First-principles data

| compound | symmetry | theory | remark | result |
|---|---|---|---|---|
| KSnAs | P63mc | HSE06+D3 | - | unit cell volume 177.7 Å³; number of formula units Z 2 |
| Hf4CoP | I422 | r2SCAN+SOC | - | cell volume 211.0 Å³; number of atoms in the cell 12 |
| B2 RuZr | Pm-3m | PBE | - | volume of the conventional unit cell 34.92 Å³; number of formula units Z 1 |
| Ag2NiSn | P4/nmm | HSE12 | doubtful: it relaxed to a cell whose proportions differ from the given one's by over 8% | volume of the unit cell 132.8 Å³; number of formula units Z 2 |
| Na3Mg2RhO6 | C2/m | r²SCAN | - | volume of the unit cell 254.2 Å³; number of formula units Z 2 |
| LiGaHfCl6 | P-31c | r2SCAN+rVV10 | - | volume of the unit cell (Z = 2) 457.7 Å³ |
| Hg2MgZnSe4 | Fmm2 | r²SCAN | - | volume of the conventional unit cell 860.9 Å³; number of formula units Z 4 |
| Ba2ZrTaO6 | Fm-3m | SevenNet-0 (machine-learned potential) | - | cell volume V (Z = 4) 590.9 Å³; volume per atom 14.77 Å³ |
| Tl7Bi5 | Cm | r2SCAN+rVV10 | - | volume of the conventional unit cell 750.0 Å³; number of formula units Z 2; volume per atom 31.25 Å³ |
| Hf2MoWSi8 | C222 | MACE-MPA-0 (machine-learned potential) | - | unit-cell volume 355.9 Å³; number of atoms in the cell 24 |
| HfNiSi3 | Cmmm | HSE06 | - | volume of the unit cell 292.9 Å³; number of atoms in the cell 20 |
| TlCoBiCl6 | P312 | PBEsol | - | unit cell volume (9 atoms) 263.7 Å³; volume per atom 29.30 Å³ |